crystal; space group; theory; remark; result
AgSn4Se8; R-3m; r2SCAN+rVV10; -; "mean atoms-in-molecules (AIM) basin volume for Ag 18.5 Å3; mean atoms-in-molecules (AIM) basin volume for Sn 17.4 Å3; mean atoms-in-molecules (AIM) basin volume for Se 31.1 Å3"
SrYAuSeTe2; Cmcm; r2SCAN+D3(BJ)-ATM; -; average volume per atom 28 Å^3/atom
Ca2AgZn; Amm2; r2SCAN; -; "abs. cross section per particle volume (small sphere in water, 400–700 nm) 39 μm²/μm³; abs. cross section per particle volume (small sphere in water, 700–1350 nm) 4.5 μm²/μm³"
Li3NpSb2Se6; C2/m; r2SCAN; -; abs(m_spin) on Np (SOC) 3.58 Bohr magnetons
NaH; Fm-3m; r2SCAN+D4; -; theoretical band gap E_g 4.4 eV
Sc2Ir2Ga3Ge; Cm; r2SCAN; -; density of states at the Fermi level with spin-orbit coupling 0.49 per eV per atom
YCr6Ge6; Amm2; r2SCAN; -; "modulus of rigidity 79.8 GPa; Young's modulus of elasticity 182 GPa; Poisson's coefficient ν 0.14; ρ 6.75 g/cm3; bulk modulus (K) 79.7 GPa; elastic anisotropy (universal index) 0.24"
PrRu2Ge2; I4/mmm; r2SCAN; metallic, and in good metals electrons carry most of the heat; "electronic thermal conductivity LσT at 300 K (Wiedemann–Franz) 44 W/m-K; B/G 1.87; longitudinal speed of sound 5.07 km/s; transverse elastic wave velocity v_t 2.83 km/s; average acoustic velocity 3.15 km/s; Debye temperature 355 K; theoretical minimum κ_L 0.85 W/m-K"